Computed values

Ni2Sn3 [P-3m1], on the lattice of Ni2In3
functional: MACE-MPA-0 (machine-learned potential)
lowest zone-center optical phonon frequency (negative if imaginary): 57.71 cm^-1